Calculations on K2Ag (P6/mmm) with LDA yield a unit cell volume of 97.50 Å³ and a number of atoms in the cell of 3.

With r²SCAN, we obtain for monoclinic CaNa2O2 (C2/c) a conventional cell volume (20 atoms) of 312.4 Å³.

With PBEsol, we obtain for orthorhombic O3Sn2Zn (Pmn21) a conventional cell volume (Z = 2) of 218.6 Å³.

Calculations on trigonal CrCs2H6Na (P-3m1) with r²SCAN yield a unit cell volume (10 atoms) of 196.1 Å³.

Calculations on ZrTi2Al (Cmcm) with PBE yield a volume of the conventional unit cell of 291.5 Å³, a number of formula units Z of 4 and a volume per atom of 18.22 Å³.

With r²SCAN, we obtain for tetragonal Co2Gd3Zn (P4/mmm) a cell volume (6 atoms) of 125.0 Å³.

Calculations on rhombohedral InO3Sc (R3c) with PBEsol yield a cell volume (hexagonal axes) of 365.9 Å³, a number of formula units Z of 6 and a volume per atom of 12.20 Å³.

With rev-vdW-DF2, we obtain for orthorhombic CuHf (Cmcm) a cell volume V of 134.1 Å³ and a number of atoms in the cell of 8.